* HgZn2S3 (No. 160): GGA-PBEsol cell volume (hexagonal axes, 18 atoms) 379.8 Å³
* Na5AuBi2 (No. 187): r²SCAN+rVV10 volume of the conventional unit cell (Z = 1) 220.4 Å³
* CrMo3C2N2 (P-6m2): MACE-MPA-0 (machine-learned potential) volume of the conventional unit cell (8 atoms) 78.52 Å³
* CdZnSi2N4 (No. 7): HSE volume of the unit cell 176.8 Å³, number of formula units Z 2, volume per atom 11.05 Å³
* BaHfN2 (P4/nmm): r²SCAN+rVV10 unit cell volume (Z = 2) 142.0 Å³
* Ba3CeNp2O9 (No. 164): r²SCAN volume of the unit cell 262.0 Å³, number of formula units Z 1, volume per atom 17.47 Å³
* MgNi2B2 (No. 139): TM unit cell volume 96.87 Å³, number of atoms in the cell 10
* Sn3ZrS4Se4 (No. 164): rev-vdW-DF2 cell volume V (Z = 1) 294.3 Å³
* RuNi3Sn4 (R3): GGA-PBE volume of the conventional unit cell (hexagonal axes) 400.6 Å³, number of formula units Z 3
* infinite-layer SrCuO2 (P4/mmm): MACE-MPA-0 (machine-learned potential) unit-cell volume (4 atoms) 54.36 Å³
* K2Tl3FeO4 (No. 72): PBE+U unit-cell volume (Z = 4) 1129 Å³
* YTi2Al4 (No. 139): r²SCAN volume of the conventional unit cell (14 atoms) 256.4 Å³
* MnPd6Sb (No. 123): r²SCAN conventional cell volume 124.2 Å³, number of atoms in the cell 8
* CoNiRh (No. 44): r²SCAN conventional cell volume (Z = 2) 71.70 Å³
* SrCa2O3 (No. 164): SOGGA11 unit cell volume (6 atoms) 94.29 Å³, volume per atom 15.71 Å³
* In4GaBAs6 (No. 8): r²SCAN volume of the unit cell 594.6 Å³, number of formula units Z 2
* PtCuAl4 (No. 166): PET-MAD-S 1.6 (machine-learned potential) unit cell volume (hexagonal axes) 299.7 Å³, number of formula units Z 3
* InBi2O4Br (No. 123): HSE cell volume V 134.6 Å³, number of formula units Z 1
* Li2CoF4 (No. 65): GGA-PBE unit-cell volume 154.7 Å³, number of formula units Z 2, volume per atom 11.05 Å³
* NiSi (nickel monosilicide) (No. 59): MACE-MPA-0 (machine-learned potential) (remark: doubtful: it relaxed to a cell whose proportions differ from the given one's by over 8%) conventional cell volume (4 atoms) 46.13 Å³
* MoSe2 (molybdenum(IV) selenide) (No. 12): optPBE-vdW unit cell volume (Z = 4) 265.7 Å³
* Au2P2SeS3 (No. 8): optB88-vdW cell volume V 371.8 Å³, number of formula units Z 2
* ScTi (No. 123): r²SCAN unit cell volume (2 atoms) 42.88 Å³, volume per atom 21.44 Å³
* CaSn2S5 (No. 59): PET-OMat-S+D3(BJ) (machine-learned potential) unit cell volume (Z = 2) 415.8 Å³
* Sc2Fe3Co (No. 215): r²SCAN cell volume V (Z = 4) 346.3 Å³, volume per atom 14.43 Å³
* SrRu2B2 (Fddd): GGA-PBE unit cell volume (Z = 8) 614.4 Å³
* GaIn2Sb3 (No. 156): PET-OMAD-S (machine-learned potential) conventional cell volume 195.4 Å³, number of atoms in the cell 6, volume per atom 32.56 Å³
* Ga5NPAs3 (Cm): PET-OMat-S+D3(BJ) (machine-learned potential) cell volume (Z = 2) 391.7 Å³
* PI4Cl3 (No. 8): r²SCAN+D4 volume of the conventional unit cell (Z = 2) 657.4 Å³
* Ca2MnSe3 (No. 63): r²SCAN+rVV10 volume of the unit cell (24 atoms) 599.3 Å³
* Ta2AuAg (No. 51): GGA-PBEsol volume of the unit cell (8 atoms) 137.7 Å³
* wurtzite beryllium monosulfide: SCAN0 unit cell volume 56.96 Å³, number of formula units Z 2, volume per atom 14.24 Å³